## BaS2 [C2/c], element: Ba
r²SCAN, harmonic results
first phonon band gap edge ratio from r2SCAN (upper/lower, 1 when there is no gap): 2.18
zero-point energy (ZPE) calculated with r2SCAN: 30.4 meV/atom
S$_{vib}$(298 K, r2SCAN): 111.3 J/(mol K)
barium phonon band centre ω$_{av}$ (r2SCAN): 86 cm-1
barium mean force constant ⟨F⟩ calculated with r2SCAN: 72 N/m
r2SCAN rms vibrational amplitude of Ba per Cartesian direction at 0 K: 0.042 Å